With r²SCAN, we obtain for BaCa3Ga2 (Cmmm) an E above hull of 157 meV atom⁻¹, an energy of cohesion of 2.56 eV/atom, a total DOS at the Fermi energy of 0.78 per eV per atom, a Sommerfeld parameter γ from the bare DOS at EF of 11.10 mJ/(mol K²) and a density ρ of 3.01 g/cm3. With r²SCAN, we obtain for HfNbSn (P4/nmm) an E above hull of 14 meV atom⁻¹, an energy of cohesion of 5.69 eV/atom, a total DOS at the Fermi energy of 0.43 per eV per atom, a Sommerfeld parameter γ from the bare DOS at EF of 3.03 mJ/(mol K²), a density ρ of 10.38 g/cm3 and a spin-orbit-corrected formation energy per atom of -0.339 eV/atom. Calculations on BaSr6Bi3Fe3O16 (I4mm) with r2SCAN+U yield an E above hull of 96 meV atom⁻¹, a total DOS at the Fermi energy of 0.13 per eV per atom, a Sommerfeld parameter γ from the bare DOS at EF of 8.7 mJ/(mol K²), a density ρ of 6.39 g/cm3 and a spin-orbit-corrected formation energy per atom of -2.235 eV/atom. Calculations on LaCo4Ge4 (I4/m) with r²SCAN yield an E above hull of 83 meV atom⁻¹, an energy of cohesion of 4.52 eV/atom, a total DOS at the Fermi energy of 0.55 per eV per atom, a Sommerfeld parameter γ from the bare DOS at EF of 11.70 mJ/(mol K²) and a density ρ of 7.87 g/cm3. With r²SCAN, we obtain for Mn5Co4Ru (P4/mmm) an E above hull of 57 meV atom⁻¹, an energy of cohesion of 4.26 eV/atom, a total DOS at the Fermi energy of 0.69 per eV per atom, a Sommerfeld parameter γ from the bare DOS at EF of 16.2 mJ/(mol K²) and a density ρ of 8.54 g/cm3. Calculations on CaFeSn3 (I4mm) with r²SCAN yield an E above hull of 213 meV atom⁻¹, an energy of cohesion of 3.42 eV/atom, a total DOS at the Fermi energy of 0.51 per eV per atom, a Sommerfeld parameter γ from the bare DOS at EF of 6.00 mJ/(mol K²), a density ρ of 6.05 g/cm3 and a spin-orbit-corrected formation energy per atom of -0.117 eV/atom. With r²SCAN, we obtain for La5Ru2Ag (I4/mcm) an E above hull of 19 meV atom⁻¹, an energy of cohesion of 4.69 eV/atom, a total DOS at the Fermi energy of 0.77 per eV per atom, a Sommerfeld parameter γ from the bare DOS at EF of 14.48 mJ/(mol K²) and a density ρ of 7.40 g/cm3. With r²SCAN, we obtain for Ca3ZrRh4 (P4/mmm) an E above hull of 59 meV atom⁻¹, an energy of cohesion of 4.71 eV/atom, a total DOS at the Fermi energy of 0.38 per eV per atom, a Sommerfeld parameter γ from the bare DOS at EF of 7.28 mJ/(mol K²) and a density ρ of 6.77 g/cm3. Calculations on La5RuAg (C2/c) with r²SCAN yield an E above hull of 104 meV atom⁻¹, an energy of cohesion of 4.26 eV/atom, a total DOS at the Fermi energy of 0.91 per eV per atom, a Sommerfeld parameter γ from the bare DOS at EF of 15.05 mJ/(mol K²) and a density ρ of 6.86 g/cm3. With r²SCAN, we obtain for CePu2PN5 (I4/mcm) an E above hull of 0.0 meV atom⁻¹, an energy of cohesion of 5.66 eV/atom, a total DOS at the Fermi energy of 0.49 per eV per atom, a Sommerfeld parameter γ from the bare DOS at EF of 10.44 mJ/(mol K²), a density ρ of 10.4 g/cm3 and a spin-orbit-corrected formation energy per atom of -1.451 eV/atom. Calculations on MgSc8S4 (I4/m) with r²SCAN yield an E above hull of 59 meV atom⁻¹, an energy of cohesion of 4.77 eV/atom, a total DOS at the Fermi energy of 0.63 per eV per atom, a Sommerfeld parameter γ from the bare DOS at EF of 19.1 mJ/(mol K²) and a density ρ of 3.11 g/cm3. Calculations on Mg2Rh4SnGe (P4/mmm) with r²SCAN yield an E above hull of 9 meV atom⁻¹, an energy of cohesion of 4.68 eV/atom, a total DOS at the Fermi energy of 0.39 per eV per atom, a Sommerfeld parameter γ from the bare DOS at EF of 7.28 mJ/(mol K²), a density ρ of 9.21 g/cm3 and a spin-orbit-corrected formation energy per atom of -0.640 eV/atom.